DFT results

Task: estimate the GGA-PBE result for BaSrHfTiO6 (Cm).
Answer: unit-cell volume 270.1 Å³ and number of atoms in the cell 20

Q: What does SOGGA give for Na2CsAs (No. 225)?
A: The unit cell volume (16 atoms) is 445.3 Å³ and the volume per atom is 27.83 Å³.

Task: estimate the r2SCAN+U result for Ti4GeV2O15 (No. 15).
Answer: unit cell volume 901.1 Å³ and number of atoms in the cell 88

Q: What does r²SCAN give for Ta2Sn2O7 (No. 12)?
A: The unit cell volume (Z = 2) is 307.6 Å³ and the volume per atom is 13.98 Å³.

Q: What does AM05 give for ZnRu3V2 (No. 123)?
A: The volume of the conventional unit cell is 78.67 Å³ and the number of atoms in the cell is 6.

Task: estimate the r²SCAN result for BeHfAs (No. 194).
Answer: volume of the conventional unit cell (Z = 2) 88.20 Å³

Task: estimate the HSE result for Pb2AgLiTe2F2 (No. 115).
Answer: unit cell volume 179.7 Å³ and number of atoms in the cell 8

Task: estimate the MACE-MPA-0 (machine-learned potential) result for TiZr2Hf2S10 (No. 160).
Answer: volume of the conventional unit cell (hexagonal axes) 807.9 Å³ and number of atoms in the cell 45